Calculated properties

When Cs2PdAuCl5 (P4/mmm) is calculated with HSE06, the magnetic moment per formula unit is 0.00 μB. We ran r2SCAN+D4 on CN2S2Cl (Cmmm) and found that its total spin moment per formula unit is 0.00 μB. When Zn2PH2F3 (Pmmn) is calculated with HSE06, the total magnetic moment is 0.00 μB per formula unit. We ran r2SCAN+U on GdCu31O48 (R3) and found that its net magnetic moment is 5.00 μB/formula unit. We ran r2SCAN on WFeP (P-62m) and found that its net magnetic moment is 0.00 μB per formula unit. We ran r2SCAN+rVV10 on ScRu2Sb (Fm-3m) and found that its net magnetic moment is 0.00 μB/formula unit. We ran r2SCAN+D4 on Pt5SbTe2 (I4/mmm) and found that its total magnetic moment per formula unit is 0.00 μB. When RbNi2O4 (R-3m) is calculated with r2SCAN+U, the net magnetic moment is 0.00 μB/formula unit.